Task: estimate the DFT (r2SCAN) result for Pt3LaAs (space group P4/nmm, No. 129).
Answer: states at Fermi level with spin-orbit coupling 0.37 per eV per atom

Task: estimate the DFT (r2SCAN) result for RhAgF7 (space group Pnma, No. 62).
Answer: volume 15.3 Å³/atom